Computed values

1. La3NiAl3Ge2 (P-62m, hexagonal): r2SCAN resistivity–mean free path product along the worst axis 37.5 ×10⁻¹⁶ Ω m²
2. Tm2CoGe2 (C2/m, monoclinic): r2SCAN resistivity–mean free path product along the worst axis 54.9 ×10⁻¹⁶ Ω m²
3. Y4CSe3 (Cmmm, orthorhombic): r2SCAN resistivity–mean free path product along the worst axis 30.9 ×10⁻¹⁶ Ω m²
4. CaRh6Sb3As (P-6m2, hexagonal): r2SCAN resistivity–mean free path product along the worst axis 19.7 ×10⁻¹⁶ Ω m²
5. MoRh5 (Cmmm, orthorhombic): r2SCAN resistivity–mean free path product along the worst axis 11.1 ×10⁻¹⁶ Ω m²
6. Y2Pt (C2/m): r2SCAN resistivity–mean free path product along the worst axis 57.3 ×10⁻¹⁶ Ω m²
7. Y6RhCu5 (Cmmm, orthorhombic): r2SCAN resistivity–mean free path product along the worst axis 14.6 ×10⁻¹⁶ Ω m²
8. LaScGe3 (P63/mmc, hexagonal): r2SCAN resistivity–mean free path product along the worst axis 27.2 ×10⁻¹⁶ Ω m², degree of transport spin polarisation -27 %
9. BaSr2PtO6 (P21/c, monoclinic): r2SCAN resistivity–mean free path product along the worst axis 74.4 ×10⁻¹⁶ Ω m², degree of transport spin polarisation -100 %
10. Ca2Y3Sn4 (P21/c): r2SCAN resistivity–mean free path product along the worst axis 168 ×10⁻¹⁶ Ω m², degree of transport spin polarisation 84 %
11. Mg5Ag2In2 (Cmce): r2SCAN resistivity–mean free path product along the worst axis 16.1 ×10⁻¹⁶ Ω m²
12. Sc4Ga3Sn (Imm2, orthorhombic): r2SCAN resistivity–mean free path product along the worst axis 26.4 ×10⁻¹⁶ Ω m²
13. Mg4AlB10 (P6/mmm, hexagonal): r2SCAN resistivity–mean free path product along the worst axis 16.0 ×10⁻¹⁶ Ω m²
14. NiCu9Au2 (P-1, triclinic): r2SCAN resistivity–mean free path product along the worst axis 11.5 ×10⁻¹⁶ Ω m²
15. Au4GaBi5 (C2/m, monoclinic): r²SCAN+rVV10 resistivity–mean free path product along the worst axis 21.8 ×10⁻¹⁶ Ω m²
16. La2Ni3Si2 (P21/c, monoclinic): r2SCAN resistivity–mean free path product along the worst axis 41.2 ×10⁻¹⁶ Ω m²